First-principles data

PbSi4CGe4 (space group Imm2); PET-MAD-S 1.6 (machine-learned potential); conventional cell volume (20 atoms) 411.7 Å³
Bi1 Li12 O16 Ta3 (space group R3m, no. 160); r²SCAN; conventional cell volume (hexagonal axes, Z = 3) 913.7 Å³
β-NaFeO$_{2}$; r²SCAN; conventional cell volume 216.6 Å³; number of formula units Z 4
Al2 Fe4 Ti1 W1 (space group P4/mmm, no. 123); r²SCAN; conventional cell volume 96.48 Å³; number of formula units Z 1